DFT results

| Formula | Symmetry | Theory | Result |
|---|---|---|---|
| gasparite-(La) (lanthanum arsenate) | - | HSE06 | calculated E_g (direct) 6.47 eV; calculated band gap with SOC 6.35 eV |
| triclinic TiCoYI7 | P-1 | r2SCAN+U+rVV10 | calculated E_g (direct) 0.97 eV |
| monoclinic ScZn2AsO6 | C2/c | HSE06 | calculated E_g (direct) 4.19 eV; calculated band gap with SOC 4.19 eV |
| tetragonal MnSrAsF | P4/nmm | HSE06 | calculated E_g (direct) 1.88 eV |
| orthorhombic Cu2TlBr3 | Cmcm | HSE06 | calculated E_g (direct) 3.33 eV; calculated band gap with SOC 2.93 eV; calculated SOC-corrected minimum direct gap 3.13 eV |
| rhombohedral In2PbBr6 | R3 | r2SCAN+rVV10 | calculated E_g (direct) 2.67 eV; calculated band gap with SOC 2.14 eV |
| tetragonal BeSiSb2 | I-42d | HSE06 | calculated E_g (direct) 1.36 eV |
| NaGdW2O8 | I-4 | HSE06 | calculated E_g (direct) 5.50 eV; calculated band gap with SOC 5.37 eV |